{"compound": "cubic LiYCo₄", "space_group": "F4̄3m, no. 216", "method": "r2SCAN meta-GGA", "largest local moment [μ_B]": 1.79, "magnetisation μ0M [T]": 0.81, "spin polarization ratio at the Fermi energy (absolute value) [%]": 65, "energetic preference for ferromagnetism over the lowest-lying alternative ordering [meV per magnetic atom]": 113.2}
{"compound": "cubic LiCeMg₄", "space_group": "F4̄3m, no. 216", "method": "DFT (PBE)", "largest local moment [μ_B]": 1.14, "magnetisation μ0M [T]": 0.00, "spin polarization ratio at the Fermi energy (absolute value) [%]": 0.0, "energetic preference for ferromagnetism over the lowest-lying alternative ordering [meV per magnetic atom]": -19}
{"compound": "Co4Si", "space_group": "P-3m1", "method": "r2SCAN meta-GGA", "largest local moment [μ_B]": 2.01, "magnetisation μ0M [T]": 1.19, "spin polarization ratio at the Fermi energy (absolute value) [%]": 27, "energetic preference for ferromagnetism over the lowest-lying alternative ordering [meV per magnetic atom]": 69}
{"compound": "tetragonal KFeAs", "space_group": "P4/nmm, no. 129", "method": "DFT (PBE)", "largest local moment [μ_B]": 2.12, "magnetisation μ0M [T]": 0.00, "spin polarization ratio at the Fermi energy (absolute value) [%]": 0.0, "energetic preference for ferromagnetism over the lowest-lying alternative ordering [meV per magnetic atom]": -88}
{"compound": "AlCrO3", "space_group": "R3c", "method": "r2SCAN meta-GGA", "largest local moment [μ_B]": 2.45, "magnetisation μ0M [T]": 0.77, "energetic preference for ferromagnetism over the lowest-lying alternative ordering [meV per magnetic atom]": 8}
{"compound": "TiVO2", "space_group": "R-3m", "method": "DFT (PBE)", "largest local moment [μ_B]": 1.63, "magnetisation μ0M [T]": 0.34, "spin polarization ratio at the Fermi energy (absolute value) [%]": 59}
{"compound": "Suzuki-type Li₆VCl₈", "method": "r2SCAN meta-GGA", "largest local moment [μ_B]": 2.47, "magnetisation μ0M [T]": 0.00, "energetic preference for ferromagnetism over the lowest-lying alternative ordering [meV per magnetic atom]": -1}
{"compound": "tetragonal Zr₅RuSn₂", "space_group": "I4/mcm, no. 140", "method": "r²SCAN+rVV10", "remark": "the magnetic order is undecided", "largest local moment [μ_B]": 0.10, "magnetisation μ0M [T]": 0.06, "spin polarization ratio at the Fermi energy (absolute value) [%]": 7, "energetic preference for ferromagnetism over the lowest-lying alternative ordering [meV per magnetic atom]": 2}
{"compound": "orthorhombic TiVO₄", "space_group": "P2₁2₁2₁, no. 19", "method": "HSE06 hybrid DFT", "largest local moment [μ_B]": 0.81, "magnetisation μ0M [T]": 0.22, "energetic preference for ferromagnetism over the lowest-lying alternative ordering [meV per magnetic atom]": 3}
{"compound": "Cu2ZnTcO6", "space_group": "P-1", "method": "r²SCAN+rVV10", "remark": "the magnetic order is undecided", "largest local moment [μ_B]": 0.68, "magnetisation μ0M [T]": 0.00, "spin polarization ratio at the Fermi energy (absolute value) [%]": 92, "energetic preference for ferromagnetism over the lowest-lying alternative ordering [meV per magnetic atom]": -3}
{"compound": "tetragonal CeRu₂Si₂", "space_group": "I4/mmm, no. 139", "method": "DFT (PBE)", "largest local moment [μ_B]": 0.46, "magnetisation μ0M [T]": 0.00, "spin polarization ratio at the Fermi energy (absolute value) [%]": 0.0, "energetic preference for ferromagnetism over the lowest-lying alternative ordering [meV per magnetic atom]": -3}
{"compound": "tetragonal NiMnF₄", "space_group": "I4/mcm, no. 140", "method": "r²SCAN+U", "largest local moment [μ_B]": 4.40, "magnetisation μ0M [T]": 0.52, "energetic preference for ferromagnetism over the lowest-lying alternative ordering [meV per magnetic atom]": -12}
{"compound": "AgNi2F6", "space_group": "P21/c", "method": "r²SCAN+U", "largest local moment [μ_B]": 1.72, "magnetisation μ0M [T]": 0.00, "energetic preference for ferromagnetism over the lowest-lying alternative ordering [meV per magnetic atom]": -33}
{"compound": "rhombohedral Sr₄NiRe₂O₁₂", "space_group": "R3̄m, no. 166", "method": "r²SCAN+U", "remark": "the magnetic order is undecided", "largest local moment [μ_B]": 1.71, "magnetisation μ0M [T]": 0.10, "energetic preference for ferromagnetism over the lowest-lying alternative ordering [meV per magnetic atom]": 0.0}
{"compound": "tetragonal K₃Fe₂Si₂O₈", "space_group": "P4̄, no. 81", "method": "DFT (PBE)", "largest local moment [μ_B]": 3.39, "magnetisation μ0M [T]": 0.00, "spin polarization ratio at the Fermi energy (absolute value) [%]": 0.0, "energetic preference for ferromagnetism over the lowest-lying alternative ordering [meV per magnetic atom]": -10}
{"compound": "Tl2Fe3O3(AsO4)2", "space_group": "C2", "method": "r2SCAN meta-GGA", "remark": "the magnetic order is undecided", "largest local moment [μ_B]": 3.68, "magnetisation μ0M [T]": 0.00, "energetic preference for ferromagnetism over the lowest-lying alternative ordering [meV per magnetic atom]": -244.3}
{"compound": "KNaFeO3", "space_group": "C2/c", "method": "r²SCAN+U", "largest local moment [μ_B]": 3.10, "magnetisation μ0M [T]": 0.00, "energetic preference for ferromagnetism over the lowest-lying alternative ordering [meV per magnetic atom]": -49}
{"compound": "monoclinic Ac₂TiMoO₆", "space_group": "P2₁/c, no. 14", "method": "r²SCAN+U", "largest local moment [μ_B]": 1.68, "magnetisation μ0M [T]": 0.17, "energetic preference for ferromagnetism over the lowest-lying alternative ordering [meV per magnetic atom]": -53}
{"compound": "NiRhOF7", "space_group": "C2/m", "method": "r²SCAN+U", "remark": "the magnetic order is undecided", "largest local moment [μ_B]": 1.76, "spin polarization ratio at the Fermi energy (absolute value) [%]": 16}
{"compound": "tetragonal GdRu₄Sn₄Sb₂", "space_group": "I4̄2m, no. 121", "method": "r2SCAN meta-GGA", "largest local moment [μ_B]": 7.07, "magnetisation μ0M [T]": 0.00, "spin polarization ratio at the Fermi energy (absolute value) [%]": 0.0, "energetic preference for ferromagnetism over the lowest-lying alternative ordering [meV per magnetic atom]": -1}
{"compound": "GdPt2Pb", "space_group": "P63/mmc", "method": "DFT (PBE)", "largest local moment [μ_B]": 6.96, "magnetisation μ0M [T]": 0.00, "spin polarization ratio at the Fermi energy (absolute value) [%]": 0.0, "energetic preference for ferromagnetism over the lowest-lying alternative ordering [meV per magnetic atom]": -2}
{"compound": "layered double perovskite BaLaCo₂O₆", "method": "r2SCAN meta-GGA", "largest local moment [μ_B]": 1.99, "spin polarization ratio at the Fermi energy (absolute value) [%]": 44}
{"compound": "Np12Ir7", "space_group": "R-3", "method": "r2SCAN meta-GGA", "largest local moment [μ_B]": 3.54, "magnetisation μ0M [T]": 1.27, "spin polarization ratio at the Fermi energy (absolute value) [%]": 40, "energetic preference for ferromagnetism over the lowest-lying alternative ordering [meV per magnetic atom]": 5}
{"compound": "cubic Rb₂NaVCl₆", "space_group": "Fm3̄m, no. 225", "method": "r²SCAN+rVV10", "largest local moment [μ_B]": 1.72, "magnetisation μ0M [T]": 0.00}
{"compound": "rhombohedral Ba₂LaOsO₆", "space_group": "R3̄, no. 148", "method": "r2SCAN meta-GGA", "largest local moment [μ_B]": 1.37, "magnetisation μ0M [T]": 0.00, "energetic preference for ferromagnetism over the lowest-lying alternative ordering [meV per magnetic atom]": -48}
{"compound": "Mn6P2Se3", "space_group": "R3m", "method": "r2SCAN meta-GGA", "largest local moment [μ_B]": 4.37, "magnetisation μ0M [T]": 0.00, "energetic preference for ferromagnetism over the lowest-lying alternative ordering [meV per magnetic atom]": -239}
{"compound": "A15 V₃Al", "method": "DFT (PBE)", "largest local moment [μ_B]": 0.22, "magnetisation μ0M [T]": 0.20, "spin polarization ratio at the Fermi energy (absolute value) [%]": 17, "energetic preference for ferromagnetism over the lowest-lying alternative ordering [meV per magnetic atom]": 2}
{"compound": "triclinic Ca₂Fe₃O₈", "space_group": "P1̄, no. 2", "method": "r2SCAN meta-GGA", "largest local moment [μ_B]": 3.03, "magnetisation μ0M [T]": 0.00, "energetic preference for ferromagnetism over the lowest-lying alternative ordering [meV per magnetic atom]": -164}
{"compound": "cubic Sc₄MgCo₆Ge₆", "space_group": "Im3̄m, no. 229", "method": "r2SCAN meta-GGA", "remark": "the magnetic order is undecided", "largest local moment [μ_B]": 0.96, "magnetisation μ0M [T]": 0.07, "spin polarization ratio at the Fermi energy (absolute value) [%]": 58, "energetic preference for ferromagnetism over the lowest-lying alternative ordering [meV per magnetic atom]": -23}
{"compound": "Mg2NiMnO4", "space_group": "Cc", "method": "r²SCAN+U", "largest local moment [μ_B]": 4.18, "magnetisation μ0M [T]": 0.00, "energetic preference for ferromagnetism over the lowest-lying alternative ordering [meV per magnetic atom]": -61}
{"compound": "tetragonal YMn₄Cu₂Ge₂", "space_group": "I4/mmm, no. 139", "method": "r²SCAN+rVV10", "largest local moment [μ_B]": 3.71, "magnetisation μ0M [T]": 0.00, "spin polarization ratio at the Fermi energy (absolute value) [%]": 0.0, "energetic preference for ferromagnetism over the lowest-lying alternative ordering [meV per magnetic atom]": -73.2}
{"compound": "orthorhombic Y₁₂Ni₅Pd₂", "space_group": "Imm2, no. 44", "method": "r2SCAN meta-GGA", "largest local moment [μ_B]": 0.10, "magnetisation μ0M [T]": 0.09, "spin polarization ratio at the Fermi energy (absolute value) [%]": 4, "energetic preference for ferromagnetism over the lowest-lying alternative ordering [meV per magnetic atom]": 4.2}